Simulation summary

When Pbcn Mo2C(101) on R-3m BaSiF6(11-20) is calculated with r2SCAN+rVV10, the shortest distance across is 2.30 Å and the interface dipole is 0.581 eV.

When Ca7MnN6 (Pbcn) is calculated with r2SCAN, the electron mass (along c) is 2.9 m_e and the electron mass (along a) is 5.4 m_e.

We ran rev-vdW-DF2 on SnTi$_{2}$SSe$_{5}$ (P3m1) and found that its density of states within about 0.2 eV of the Fermi level is 0.277 states/eV per atom.

We ran r2SCAN on LaPd$_{4}$Sn$_{12}$ (Im$\bar{3}$) and found that its plasma frequency is 3.29 eV, its rms Fermi velocity is 4.93 ×10⁵ m/s and its resistivity times mean free path is 24.1 ×10⁻¹⁶ Ω m².

When Ac$_{3}$Tc$_{2}$O$_{10}$ (C2/m) is calculated with r2SCAN, the energy above hull is 0.0 meV/atom, the cohesive energy is 6.19 eV/atom, the density is 8.13 g/cm³ and the formation energy with spin-orbit coupling is -2.749 eV/atom.

We ran r2SCAN on YMg$_{2}$Cr$_{3}$S$_{8}$ (R$\bar{3}$m) and found that its computed band gap is 1.74 eV.

When a (010) film of Ba$_{4}$Ag$_{2}$N (about 12 Å thick, orientation given in the ordered crystal's axes, with strontium in place of the outermost barium) is calculated with GAM, the work function is 2.49 eV.

When Sr$_{2}$SnO$_{4}$ (Pbam) is calculated with r2SCAN, the energy of formation is -2.61 eV/atom.